Simulation summary

1. CaZnO2 [Pmmn]: rigid-ion Morse (force field) volume of the conventional unit cell (Z = 2) 91.30 Å³
2. Sc₆In₂CN [P4/mmm]: DFT-PBEsol volume of the conventional unit cell (10 atoms) 177.7 Å³